Q: What does r2SCAN+rVV10 give for Ra3Sb2O (Cmcm)?
A: The conventional cell volume is 886.1 Å³ and the number of atoms in the cell is 24.

Task: estimate the TM result for KNaO (P4/nmm).
Answer: cell volume V (6 atoms) 97.35 Å³

Task: estimate the r2SCAN+rVV10 result for NbNiCuAl (I-4m2).
Answer: volume of the unit cell 107.4 Å³ and number of atoms in the cell 8

Task: estimate the GGA-PBEsol result for MgHgSe2 (P-6m2).
Answer: conventional cell volume 105.7 Å³ and number of atoms in the cell 4

Q: What does r²SCAN give for B19 MoRh (Pmma)?
A: The volume of the unit cell (4 atoms) is 58.15 Å³ and the volume per atom is 14.54 Å³.

Q: What does r²SCAN give for KNb3O6 (Immm)?
A: The cell volume (40 atoms) is 500.8 Å³ and the volume per atom is 12.52 Å³.

Q: What does vdW-DF-cx give for Ge9C (R3m)?
A: The conventional cell volume (hexagonal axes) is 640.0 Å³, the number of atoms in the cell is 30 and the volume per atom is 21.33 Å³.

Q: What does r²SCAN give for ScRh4Ir (C2/m)?
A: The unit-cell volume (Z = 2) is 174.2 Å³ and the volume per atom is 14.52 Å³.

Task: estimate the r²SCAN result for LiTlAlF5 (Pc).
Answer: conventional cell volume 213.6 Å³ and number of atoms in the cell 16

Task: estimate the GGA-PBEsol result for Ag3NbO4 (C2/c).
Answer: unit cell volume (32 atoms) 475.6 Å³

Q: What does AM05 give for HfZrTi2Si4 (Pm)?
A: The volume of the unit cell is 125.6 Å³ and the number of formula units Z is 1.

Q: What does r²SCAN give for NaSr5Ti4V2N12 (P4mm)?
A: The cell volume is 338.2 Å³ and the number of atoms in the cell is 24.